DFT results

| Formula | Space group | Functional | Isochoric heat capacity CV at T = 50 K [J/(mol K)] | Isochoric heat capacity CV at T = 100 K [J/(mol K)] | Isochoric heat capacity CV at T = 200 K [J/(mol K)] | Isochoric heat capacity CV at T = 298 K [J/(mol K)] | Isochoric heat capacity CV at T = 600 K [J/(mol K)] | Isochoric heat capacity CV at T = 1000 K [J/(mol K)] |
|---|---|---|---|---|---|---|---|---|
| lanthanum yttrium sulfide LaYS3 | Pnma | r2SCAN+rVV10 | 35.0 | 74.0 | 106.0 | 115.5 | 122.5 | 124.0 |
| gadolinium tungsten oxide Gd2W3O12 | Pbcn | r2SCAN | 104 | 187 | 277 | 323 | 386 | 408 |
| KGe3As3 | Pnma | r2SCAN+rVV10 | 58.8 | 114.1 | 154.0 | 164.5 | 172.2 | 173.6 |
| Ba2LaAg5S6 | C2/m | r2SCAN | 151 | 249 | 315 | 333 | 344 | 347 |
| calcium lutetium oxide CaLu2O4 | Pnma | r2SCAN | 26.6 | 67.2 | 119.7 | 144.2 | 165.9 | 171.5 |
| calcium gallium oxide CaGa2O4 | Fd-3m | r2SCAN | 14.7 | 51.8 | 107.8 | 135.8 | 163.1 | 170.1 |
| intermetallic CsPb | I41/acd | r2SCAN | 40.4 | 47.0 | 49.2 | 49.6 | 49.8 | 49.8 |
| KSbClF3 | Pbca | r2SCAN | 50.4 | 90.0 | 121.8 | 134.4 | 145.2 | 148.2 |